Calculated properties

Ag3 Au6 Ti1 (P21/m); r²SCAN; per-atom electron population of the occupied Ti(3d) states 2.9; band center ε_3d − EF of occupied Ti states -2.07 eV; per-atom electron population of the occupied Ag(4d) states 9.9; band center ε_4d − EF of occupied Ag states -4.60 eV; per-atom electron population of the occupied Au(5d) states 9.7; band center ε_5d − EF of occupied Au states -4.59 eV
C15H9NO4 (P-1); r2SCAN+rVV10; electron density-of-states effective mass 5.0 m₀; effective density of states at the conduction band edge at 300 K 2.8e+20 cm^-3; energy offset of the second conduction band from the first 0.02 eV; hole effective mass mp* 7.6 m₀; mdh* 7.9 m₀; valence band effective density of states Nv at 300 K 5.6e+20 cm^-3
Ag2 O6 Pd1 Tl2 (C2/m); r²SCAN; electron density-of-states effective mass 0.53 m₀; effective density of states at the conduction band edge at 300 K 9.6e+18 cm^-3; energy offset of the second conduction band from the first 1.35 eV; hole effective mass mp* 2.3 m₀; mdh* 3.7 m₀; valence band effective density of states Nv at 300 K 1.8e+20 cm^-3
Ge1 Na1 Sb1 (P63mc), -1% biaxial strain in the (0001) plane; optB88-vdW; mean atomic volume 28.1 A^3/atom
O8 P2 Sr1 Zr1 (P-1), O_i center; HSE; (2+/+) level relative to the valence band maximum 0.33 eV; (2+/+) level's depth below the conduction band minimum 5.77 eV; (+/0) level relative to the valence band maximum 1.70 eV; (+/0) level's depth below the conduction band minimum 4.40 eV; (0/2-) level relative to the valence band maximum 3.30 eV; (0/2-) level's depth below the conduction band minimum 2.79 eV
Co1 Cr1 Fe1 O4 (P41); r2SCAN+U; effective mass of conduction electrons within the a–b plane 13 m₀; effective electron mass in the c direction 17 m₀
Ag1 Cd2 Cu1 F8 (P-1); r²SCAN; shortest Cu–F bond length 1.89 Å; shortest Ag–F bond length 2.08 Å; shortest Cd–F bond length 2.27 Å
MgZrP2 (R-3m); r²SCAN; DOS at the Fermi level 0.15 per eV per atom
C4 Rh1 Sc3 (C2/m), (110) slab, outermost layer C, subsurface Sc, C and Sc; r²SCAN; surface energy γ 1.56 J m-2
Al1 Ga2 Ta1 (I4/mmm); WC; mean atomic volume 15.6 A^3/atom
Ir1 Li3 O6 Rh2 (C2/m); r²SCAN; formation energy -1.35 eV per atom
Cs1 Cu1 La2 Se4 (Cmcm), (130) slab, outermost layer half a layer of Cu, subsurface Cs; r2SCAN+rVV10; surface energy γ 0.49 J m-2
InBF4 (Pnma); r²SCAN; per-atom electron population of the occupied F(2p) states 5.5; VBM-referenced center of mass of the occupied F 2p partial DOS -4.48 eV
Am2 Ga1 O7 Sb1 (Imma); r²SCAN; conduction-band effective mass along b 3.0 m₀; electron effective mass along [100] 3.8 m₀; effective electron mass in the c direction 5.3 m₀
MgIn5 (P4/mmm); r²SCAN; Re(ε) at 633 nm -42; imaginary part of the relative permittivity at 633 nm 16
Ba1 Cd1 Sb2 (I4/mmm), conduction-band electrons; r2SCAN + spin-orbit coupling (remark: The undoped crystal's own electrons and holes change the coefficient by 10 μV/K or more up to 10²⁰ per cm³ at 300 K, up to 10²⁰ at 600 K and up to 10²⁰ at 900 K, and the second set's often at heavier doping and lower temperature too. Those values hang on the overlap, and on giving electrons and holes the same relaxation time. r2SCAN can close a real gap); absolute Seebeck coefficient S(T = 300 K) at doping level N = 1e+19 cm⁻³ -2 μV K⁻¹